Calculated properties

LiMg2AgC6 (P1); r2SCAN; volume of the unit cell 156.7 Å³; number of formula units Z 1; volume per atom 15.67 Å³
YNaSe2 (P-3m1); mBEEF; cell volume V (4 atoms) 103.8 Å³; volume per atom 25.96 Å³
GaNi24Sr23O72 (P1); PBEsol; volume of the conventional unit cell (Z = 1) 1427 Å³
BiNbTi6 (Amm2); r2SCAN+SOC; conventional cell volume (Z = 2) 289.1 Å³